We ran r²SCAN+U and HSE06 on monoclinic CuNiP2O7 (space group C2) and found that its optical dielectric constant is 3.17, its ionic contribution to the dielectric constant is 8.32, its refraction index is 1.78, its double refraction is 0.076, its below-gap reflectance is 0.079 and its electronic polarisability is 11.7 Å³ per formula unit.
We ran HSE06 on tetragonal Cu6TaNbS8 (space group P-4m2) and found that its optical dielectric constant is 5.35, its refraction index is 2.31, its double refraction is 0.000, its below-gap reflectance is 0.157 and its electronic polarisability is 46.8 Å³ per formula unit.